Simulation summary

SevenNet-l3i5 (machine-learned potential) run on orthorhombic Cu2GeS2Te [Imm2], +1% uniaxial strain along [010] finished: energy relative to the unstrained cell = 0.429 meV/atom, uniaxial stress, positive in tension = 0.642 GPa